First-principles data

At the PET-OMAD-S (machine-learned potential) level, hexagonal Ca-Au-Al compound CaAu₂Al [No. 194] shows a unit-cell volume of 160.4 Å³ and a number of atoms in the cell of 8. According to GGA-PBEsol, monoclinic lutetium scandium zinc silicide (Lu₂Sc₄Zn₅Si) [No. 12] has a unit-cell volume of 443.3 Å³ and a number of atoms in the cell of 24. According to PW91, hexagonal strontium indium nitride (Sr₃InN₃) [No. 176] has a cell volume V of 291.8 Å³, a number of formula units Z of 2 and a volume per atom of 20.84 Å³. At the r²SCAN level, hexagonal lanthanum thorium tin boride (La₂Th₃Sn₃B) [No. 193] shows a cell volume V of 528.7 Å³, a number of formula units Z of 2 and a volume per atom of 29.37 Å³.